DFT results

Crystal & Symmetry & Theory & Result \\
\hline
FeAsSe & Pmn21 & DFT-r2SCAN & volume of the unit cell (Z = 2) 97.62 Å³ \\
NiS$_{2}$ & Fd$\bar{3}$m, cubic & r2SCAN+rVV10 & volume of the unit cell (Z = 16) 813.6 Å³ \\
Na$_{4}$Li$_{2}$Co$_{3}$O$_{6}$ & C2/c, monoclinic & PBE+U & volume of the unit cell (Z = 4) 753.6 Å³ \\
TiV$_{2}$Co$_{9}$ & P4/mmm, tetragonal & DFT-r2SCAN & volume of the unit cell 133.0 Å³; number of atoms in the cell 12 \\